First-principles data

With r2SCAN meta-GGA, we obtain for ordered Hf1.5Zr1.5In (Pmmm) a Vzz at the In nucleus of -0.69 ×10²¹ V/m², a (Vxx − Vyy)/Vzz at the In site of 0.95, a modulus of the indium nuclear quadrupole coupling e²Qq/h of 13.0 MHz and a highest NQR transition frequency for In of 1.99 MHz. With r2SCAN meta-GGA, we obtain for YNiRhGe2 (P4/nmm) a Vzz at the Y nucleus of 0.19 ×10²¹ V/m², a (Vxx − Vyy)/Vzz at the Y site of 0.00, a Vzz at the Rh nucleus of 1.57 ×10²¹ V/m², a (Vxx − Vyy)/Vzz at the Rh site of 0.00, a Vzz at the Ni nucleus of -1.45 ×10²¹ V/m² and a (Vxx − Vyy)/Vzz at the Ni site of 0.00. Calculations on Ge2 Ir3 Sn2 (C2/m) with r2SCAN meta-GGA yield a Vzz at the Sn nucleus of 17.1 ×10²¹ V/m², a (Vxx − Vyy)/Vzz at the Sn site of 0.68, a Vzz at the Ge nucleus of 4.39 ×10²¹ V/m², a modulus of the germanium nuclear quadrupole coupling e²Qq/h of 20.8 MHz and a highest NQR transition frequency for Ge of 3.46 MHz. Calculations on Ir1 Mg3 Rh2 Y3 (P-62m) with r2SCAN meta-GGA yield a Vzz at the Rh nucleus of 6.17 ×10²¹ V/m² and a (Vxx − Vyy)/Vzz at the Rh site of 0.00.